First-principles data

crystal, symmetry, method, energy above hull [meV/atom], cohesive energy [eV/atom], states at Fermi level [per eV per atom], unenhanced Sommerfeld coefficient [mJ/(mol K²)], density [g/cm³]
Y2FeSi4, Amm2, r²SCAN, 71, 5.08, 0.42, 6.86, 4.53
LaAg5Se4, Immm, r²SCAN, 52, 3.48, 0.003, 0.07, 6.76
Sr6GaN, C2/m, r2SCAN+rVV10, 85, 2.75, 0.66, 12.40, 3.26
Ti4NbB6, Cmmm, r²SCAN, 32, 6.58, 0.42, 11.0, 5.18